Simulation summary

monoclinic YBi2SbTe6 in P21/m, no. 11
functional: r2SCAN+rVV10
cell volume V (Z = 6): 2080 Å³

trigonal MgCd2Zn5Te8 in P3m1, no. 156
functional: PET-OMat-S+D3(BJ) (machine-learned potential)
cell volume V (16 atoms): 485.8 Å³
volume per atom: 30.36 Å³

hexagonal Hf6AlGaP in P-6, no. 174
functional: DFT-PBEsol
cell volume V: 169.9 Å³
number of atoms in the cell: 9
volume per atom: 18.87 Å³

FeSiAsO6 in P-31c
functional: DFT-HSE06
cell volume V (Z = 2): 164.3 Å³

K4MnF6 in R-3c
functional: r2SCAN+U
cell volume V (hexagonal axes, 66 atoms): 1121 Å³

Ga3AlAs4 in P3m1
functional: GFN1-xTB (tight binding)
cell volume V (8 atoms): 187.4 Å³

orthorhombic magnesium chromate (MgCrO4) in Cmcm, no. 63
functional: DFT-HSE06
cell volume V: 292.8 Å³
number of formula units Z: 4
volume per atom: 12.20 Å³

monoclinic Na2CuP2O7 in P21/c, no. 14
functional: r2SCAN+U
cell volume V: 601.9 Å³
number of formula units Z: 4